Calculated properties

According to HSE06, KMg2Cd2P3 [R-3m] has a cell volume V (hexagonal axes, Z = 3) of 574.2 Å³.

According to r2SCAN, TiB [Pnma] has a volume of the conventional unit cell (8 atoms) of 84.72 Å³.